Calculated properties

compound  space group  method  resistivity times mean free path along worst axis [×10⁻¹⁶ Ω m²]
DyPt2Si2  P4/nmm, no. 129  r²SCAN  19.7
CaSbAs  Cmcm, no. 63  r2SCAN+rVV10  115
Ta4Nb  I4/m, no. 87  r²SCAN  5.37
LaScIn6  P4/mmm, no. 123  r²SCAN  13.9
Ba2Ga3Bi2  C2/m, no. 12  r2SCAN+rVV10  91.1
TiNiPt2  I4/mmm, no. 139  r²SCAN  16.0
SrAgSb2  P4/nmm, no. 129  r2SCAN+rVV10  37.4
Sr2Pt4Sn3Si  P-4m2, no. 115  r²SCAN  51.3